Computed values

1. RbHoSeS (R3m): r2SCAN+rVV10 E_form -2.10 eV per atom
2. AcNp2O8 (C2/m): r2SCAN meta-GGA E_form -2.98 eV per atom
3. Nb4AgAlC2 (P-6m2): BLYP (remark: doubtful: it includes the strain energy of another functional's geometry) E_form -0.41 eV per atom
4. Li4Zn2GaSbS8 (P1): r2SCAN+rVV10 E_form -1.00 eV per atom
5. Pd8Zn2P (P4/mmm): r2SCAN meta-GGA E_form -0.43 eV per atom
6. La3CoAl3Si2 (P-62m): r2SCAN meta-GGA E_form -0.58 eV per atom
7. Sc5Ga2As (Amm2): r2SCAN meta-GGA E_form -0.84 eV per atom
8. La2PdGa7 (P4mm): r2SCAN meta-GGA E_form -0.70 eV per atom
9. Cu2GaAlTe4 (I-4): HSE06 hybrid DFT E_form -0.47 eV per atom
10. VW2Ru5B2 (P4/mbm): r2SCAN meta-GGA E_form -0.27 eV per atom
11. Li3Pu3TaS8 (R-3m): r2SCAN meta-GGA E_form -1.74 eV per atom
12. W2B3 (Cmcm): MACE-MPA-0 (machine-learned potential) E_form -0.24 eV per atom
13. Y2In2Se3S3 (Cm): PET-OMat-S+D3(BJ) (machine-learned potential) E_form -1.30 eV per atom
14. perovskite KNiF3 (Pm-3m): revTPSS E_form -2.19 eV per atom
15. C14H16N2O6 (P21/c): r2SCAN+rVV10 E_form -0.38 eV per atom
16. WPt (Pmma): r2SCAN meta-GGA E_form -0.24 eV per atom